Computed values

- Cd2Ge2SbAs3 (C2): r²SCAN+rVV10 unit cell volume 422.1 Å³, number of formula units Z 2
- ScInTeO6 (P321): r2SCAN unit cell volume (27 atoms) 327.0 Å³
- Pd2VTe4 (C2/m): r2SCAN unit cell volume (Z = 2) 331.7 Å³
- Sc3Co6CdIn2 (C2/m): HSE06 unit cell volume 348.9 Å³, number of formula units Z 2
- InGa7Se11 (P1): r²SCAN+rVV10 unit cell volume 485.1 Å³, number of formula units Z 1, volume per atom 25.53 Å³
- CuSiB6 (Cmce): r2SCAN unit cell volume (64 atoms) 569.6 Å³
- Al4NAs3 (Amm2): GFN1-xTB (tight binding) (remark: doubtful: it relaxed to a cell whose proportions differ from the given one's by over 8%) unit cell volume 292.1 Å³, number of formula units Z 2
- Sc3FeN (Pm-3m): r2SCAN unit cell volume 84.30 Å³, number of formula units Z 1